First-principles data

We ran DFT-PBEsol on B11 TiAg (space group P4/nmm) and found that its unit cell volume (Z = 2) is 66.47 Å³.
We ran DFT (LDA) on NbSnK2O6 (space group No. 225) and found that its unit cell volume (Z = 4) is 506.6 Å³ and its volume per atom is 12.67 Å³.
We ran DFT-r2SCAN on AuRhSc2 (space group No. 123) and found that its unit cell volume (Z = 1) is 71.92 Å³ and its volume per atom is 17.98 Å³.
We ran DFT-PBEsol on Cu5Mg3O8 (space group No. 6) and found that its unit cell volume is 185.1 Å³ and its number of atoms in the cell is 16.
We ran MACE-MPA-0 (machine-learned potential) on NiFe2 (space group No. 225) and found that its unit cell volume (12 atoms) is 168.9 Å³.
We ran DFT-PBEsol on Al2CdPt (space group No. 164) and found that its unit cell volume (4 atoms) is 78.86 Å³ and its volume per atom is 19.71 Å³.
When rhombohedral FeF3 (space group No. 167) is calculated with r2SCAN+U, the unit cell volume (hexagonal axes) is 307.4 Å³, the number of formula units Z is 6 and the volume per atom is 12.81 Å³.
We ran DFT-r2SCAN on Ba4N2ClI (space group No. 12) and found that its unit cell volume (16 atoms) is 476.7 Å³ and its volume per atom is 29.79 Å³.
When SnSi4Ge3C2 (space group No. 44) is calculated with DFT-HSE06, the unit cell volume (20 atoms) is 344.8 Å³.
We ran r2SCAN+D3(BJ) on LuLa3O6 (space group No. 156) and found that its unit cell volume (10 atoms) is 153.4 Å³ and its volume per atom is 15.34 Å³.
When Na3Cu3P2Se8 (space group P1) is calculated with DFT-r2SCAN, the unit cell volume (16 atoms) is 380.4 Å³.
We ran r2SCAN+rVV10 on C11H16Cl2N2OPdS (space group No. 2) and found that its unit cell volume is 667.8 Å³ and its number of formula units Z is 2.
We ran DFT-r2SCAN on Rh2CuTe4 (space group No. 12) and found that its unit cell volume is 314.4 Å³ and its number of atoms in the cell is 14.
When W2ZrNbC4 (space group No. 2) is calculated with DFT-r2SCAN, the unit cell volume is 177.9 Å³ and the number of formula units Z is 2.
We ran MACE-MPA-0 (machine-learned potential) on HgCd4S4Te (space group No. 8) and found that its unit cell volume is 564.9 Å³ and its number of formula units Z is 2.
We ran SevenNet-0 (machine-learned potential) on NaBaZr2O6 (space group P4/mmm) and found that its unit cell volume (10 atoms) is 151.2 Å³ and its volume per atom is 15.12 Å³.
We ran r2SCAN+D3(BJ) on Mo3VS6Se2 (space group No. 6) and found that its unit cell volume is 219.4 Å³, its number of atoms in the cell is 12 and its volume per atom is 18.29 Å³.
When Nb3TaN4 (space group No. 166) is calculated with DFT-PBEsol, the unit cell volume (hexagonal axes) is 252.1 Å³, the number of formula units Z is 3 and the volume per atom is 10.50 Å³.
When Zn2LiNaK2Se4 (space group No. 21) is calculated with optB88-vdW, the unit cell volume (20 atoms) is 496.9 Å³.
When Au4K2Rb2SeS3 (space group No. 44) is calculated with DFT-r2SCAN, the unit cell volume (24 atoms) is 711.9 Å³ and the volume per atom is 29.66 Å³.
We ran r2SCAN+rVV10 on BaAs2P (space group No. 12) and found that its unit cell volume (Z = 4) is 426.7 Å³ and its volume per atom is 26.67 Å³.
When full-Heusler SnTiPd2 is calculated with DFT-r2SCAN, the unit cell volume (Z = 4) is 264.3 Å³.
We ran DFT (LDA) on HgCdAg4Br8 (space group No. 38) and found that its unit cell volume (28 atoms) is 788.3 Å³.
When CdRu3Ta8 (space group No. 123) is calculated with DFT-PBEsol, the unit cell volume is 201.2 Å³, the number of formula units Z is 1 and the volume per atom is 16.77 Å³.